When K3CePa3Se8 (R-3m) is calculated with r2SCAN+rVV10, the magnetic moment per formula unit is 6.0 μB. We ran hybrid DFT (HSE06) on Li<sub>2</sub>Fe<sub>3</sub>SbO<sub>8</sub> (Cm, #8) and found that its magnetic moment per formula unit is 5.00 μB. When the strontium zinc chloride SrZnCl<sub>4</sub> (I4<sub>1</sub>/a, #88) is calculated with DFT (r2SCAN), the magnetic moment per formula unit is 0.00 μB. When the strontium cobalt scandium sulfide SrCoSc<sub>2</sub>S<sub>6</sub> (Cm, #8) is calculated with DFT (r2SCAN) (remark: the magnetic order is undecided), the magnetic moment per formula unit is 0.25 μB. When LiHo<sub>3</sub>Ge<sub>2</sub>O<sub>8</sub>F<sub>2</sub> (C2/c, #15) is calculated with hybrid DFT (HSE06) (remark: 4f moments left out), the magnetic moment per formula unit is 0.00 μB. When K<sub>2</sub>Zr<sub>2</sub>CBi<sub>2</sub> (I4/mmm, #139) is calculated with DFT (r2SCAN), the magnetic moment per formula unit is 0.00 μB. When L21 NbCo<sub>2</sub>Al is calculated with PBEsol+SOC (remark: doubtful: the smearing may have much effect on the result), the magnetic moment per formula unit is 1.98 μB. When Ac<sub>2</sub>IrHg intermetallic (Fm-3m, #225) is calculated with DFT (r2SCAN), the magnetic moment per formula unit is 0.00 μB. We ran MS-PBEl on MoTlOCl<sub>4</sub> (C2, #5) (remark: another spin order may be lower) and found that its magnetic moment per formula unit is 1.00 μB. We ran DFT (r2SCAN) on the calcium copper oxide CaCu<sub>6</sub>O<sub>8</sub> (Fm-3m, #225) and found that its magnetic moment per formula unit is 1.98 μB. When IrCo<sub>3</sub> intermetallic (P-6m2, #187) is calculated with DFT (PBEsol) (remark: not the ground state), the magnetic moment per formula unit is 4.89 μB. We ran HISS on the manganese gallium germanide Mn<sub>8</sub>Ga<sub>3</sub>Ge (Amm2, #38) (remark: another spin order may be lower) and found that its magnetic moment per formula unit is 32.00 μB.